Computed values

formula, space group, case, theory, γ [mJ/(mol K²)], experiment
CoSbS (cobalt antimony sulfide), P21/c, -, PBEsol+DMFT, 0.882, -
Mo2Co5Rh, Amm2, +2% biaxial strain in the (010) plane, PBEsol+DMFT, 37.600, -
MgRuIrGe, F-43m, "(110) surface, 4.3 Å film", PBEsol+DMFT, 22.044, -
VWSe4, Cmm2, -, PBEsol+DMFT, 9.438, -
CoRh5, P4/mmm, at 1.5 GPa, PBEsol+DMFT, 35.916, -
V2Zr2C3N, C2/m, -, PBEsol+DMFT, 7.648, -
Al5CuIrNb, P3m1, -, PBEsol+DMFT, 11.408, -
Co3FeMn2Sc2C2, Fmmm, -, PBEsol+DMFT, 88.85, -
SbRuO3, R3c, on the lattice of SbCrO3, PBEsol+DMFT, 8.820, -
B2 GaRh, -, -, PBEsol+DMFT, 1.632, -
RuZrSi, P-62m, -, PBEsol+DMFT, 3.375, -
B11 TiAu, P4/nmm, +0.8% uniaxial strain along [001], PBEsol+DMFT, 2.920, -
NbB3, R-3m, -, PBEsol+DMFT, 0.572, -
Ni3Co, R-3m, -, PBEsol+DMFT, 113.44, -
CuTi2ZrN, P4/mmm, -, PBEsol+DMFT, 12.120, -
Zr3CrAl3Si2, P-62m, -, PBEsol+DMFT, 43.578, -
NiLaSrO4, I4mm, -, PBEsol+DMFT, 8.715, -
MoB3 (molybdenum triboride), R-3m, -, PBEsol+DMFT, 1.168, -
Rh2CaSi2, I4/mmm, -, PBEsol+DMFT, 3.775, -
TiHf3N4, Pmm2, -, PBEsol+DMFT, 5.288, -
Ru3V, Pm-3m, -, PBEsol+DMFT, 12.100, -
Zn2Co2Ge, P-3m1, -2.4% uniaxial strain along [11-20], PBEsol+DMFT, 8.375, -
Mn (manganese), R-3m, -, PBEsol+DMFT, 5.157, Mn (I-43m): Sommerfeld coefficient 14 mJ/(mol K²) (low-temperature calorimetry)
NiFeP, P-62m, on the lattice of FeNiAs, PBEsol+DMFT, 48.00, -
MoTa2, I4/mmm, -, PBEsol+DMFT, 7.638, -
Co4WTa5, P4/mmm, -, PBEsol+DMFT, 39.38, -
SnCuTi2, P4/mmm, -, PBEsol+DMFT, 15.136, -
Ag4AuRh, Pmmm, -, PBEsol+DMFT, 13.350, -
Al3Co4Ag, P3m1, -, PBEsol+DMFT, 77.224, -
MoSi2-type PdTi2, I4/mmm, -2.25% uniaxial strain along [100], PBEsol+DMFT, 5.373, -
TiTa2Se4, C2/m, -, PBEsol+DMFT, 37.737, -
Ag3Pd4, I4/mmm, on the lattice of Au4Ag3, PBEsol+DMFT, 9.863, -